Calculated properties

| Crystal | Space group | Case | Method | Remark | Result |
|---|---|---|---|---|---|
| orthorhombic Y2PtZn | Amm2, orthorhombic | - | r²SCAN | - | absorption cross section per unit volume of a small sphere in water from 400 to 700 nm 28 μm²/μm³; absorption cross section per unit volume of a small sphere in water from 700 to 1350 nm 5.0 μm²/μm³ |
| Ru(0001) on a LaInO3(100) substrate | - | - | r²SCAN+rVV10 | this method failed a lab check: a work of adhesion's change between two substrates | ideal work of separation (W_sep) 2.02 J/m2; W_adh (upper limit 2 × metal surface energy) 2.02 J/m2; contact angle θ 112 degrees |
| cubic erbium phosphide (ErP) | Fm-3m, cubic | hole transport | r²SCAN + spin-orbit coupling | The undoped crystal's own electrons and holes change the coefficient by 10 μV/K or more up to 10²⁰ per cm³ at 300 K, up to 10²¹ at 600 K and up to 10²¹ at 900 K, and the second set's often at heavier doping and lower temperature too. Those values, of which some even have their sign reversed, hang on the overlap, and on giving electrons and holes the same relaxation time. r2SCAN can close a real gap. In the DFT code and without spin-orbit coupling, HSE06 gives these bands no gap | maximum power factor divided by relaxation time at 300 K 0.69 ×10¹⁰ W/(m K² s); maximum power factor divided by relaxation time at 600 K 3.0 ×10¹⁰ W/(m K² s); maximum power factor divided by relaxation time at 900 K 6.3 ×10¹⁰ W/(m K² s) |
| trigonal YbCd2Sb2 | P-3m1, trigonal | - | r²SCAN + spin-orbit coupling | The undoped crystal's own electrons and holes change the coefficient by 10 μV/K or more up to 10²¹ per cm³ at 300 K, up to 10²¹ at 600 K and up to 10²¹ at 900 K, and the second set's often at heavier doping and lower temperature too. Those values, of which some even have their sign reversed, hang on the overlap, and on giving electrons and holes the same relaxation time. r2SCAN can close a real gap | intrinsic σ/τ along the a axis at 300 K 65 ×10¹⁸ per Ω m s; intrinsic σ/τ along the a axis at 600 K 110 ×10¹⁸ per Ω m s; intrinsic σ/τ along the a axis at 900 K 150 ×10¹⁸ per Ω m s; intrinsic c-axis conductivity per unit relaxation time (σc/τ) at T = 300 K 18 ×10¹⁸ per Ω m s; intrinsic c-axis conductivity per unit relaxation time (σc/τ) at T = 600 K 25 ×10¹⁸ per Ω m s; intrinsic c-axis conductivity per unit relaxation time (σc/τ) at T = 900 K 34 ×10¹⁸ per Ω m s |
| rhombohedral CaTi4(AsO4)6 | R-3, rhombohedral | - | r²SCAN | - | valence-band separation Ev1 − Ev2 0.00 eV |
| La4Al6O15 | C2/c | - | r²SCAN | - | average partial charge on lanthanum by Bader partitioning 2.23 e; average partial charge on aluminum by Bader partitioning 2.55 e; average partial charge on oxygen by Bader partitioning -1.61 e |
| monoclinic GaMoO3 | C2/c, monoclinic | at T = 300 K | r²SCAN+U | - | cubic anharmonicity of the forces at classical thermal amplitudes as a percentage of the harmonic term 16; percentage contribution of four-phonon processes to the scattering of heat-carrying phonons 10; percentage of lattice thermal conductivity from wave-like tunnelling 3 |
| Cu2Co3O8 | P-1 | - | r²SCAN+U shifted to the HSE06 gap | - | theoretical absorption onset energy minus bandgap 0.01 eV; direct absorption onset at α = 10 μm⁻¹ 1.12 eV; α_direct at λ = 589 nm 61 per μm; maximum theoretical PV efficiency for a 0.5-micrometer-thick absorber (direct absorption only) 25.4 % |
| trigonal rubidium hexafluorozirconate (Rb2ZrF6) | P-3m1, trigonal | - | HSE06 | - | theoretical direct band gap 9.14 eV; theoretical band gap including spin-orbit coupling 9.13 eV |
| cubic strontium nitride (Sr3N2) | Ia-3, cubic | - | r²SCAN+rVV10 | - | G-modulus 24 GPa; E-modulus 62 GPa |
| monoclinic ordered TlI0.4Br0.6 | C2/m, monoclinic | - | r²SCAN+rVV10 | - | G-modulus 5.2 GPa; E-modulus 14.2 GPa; negative ratio of transverse to axial strain 0.37; crystallographic density Dx 6.57 g/cc; modulus of hydrostatic compression 17.8 GPa; elastic anisotropy index Aᵁ 4.7 |
| tetragonal LiAcOBr2 | P4/nmm, tetragonal | - | r²SCAN | - | theoretical Eg 4.7 eV |
| monoclinic Ca2PtAs2 | C2/m, monoclinic | - | r²SCAN | - | ε″ (interband, 3 eV) 11; ε″ (interband, 5 eV) 7.1 |
| tetragonal Hf3Te2 | I4/mmm, tetragonal | - | r²SCAN+D4 | - | G-modulus 34 GPa; E-modulus 83 GPa |
| YNiSi | I41md | neutral Y vacancy, 30-atom cell, from the pure elements | MACE-MPA-0 (machine-learned potential) | - | E_f 4.3 eV |
| orthorhombic indium tantalate (InTaO4) | Cmmm, orthorhombic | - | HSE06 | - | theoretical Eg 4.1 eV |